DFT results

Within r²SCAN, AuInCr4S8 in F-43m (at 300 K) is found to have a median heat-carrier MFP of 11 nm, a v_median of heat-carrying phonons of 2.1 km/s and a median lifetime of heat-carrying phonons of 6.1 ps.
W35C37 in #187 was studied in r²SCAN, where its V/N equals 10.3 Å³ per atom.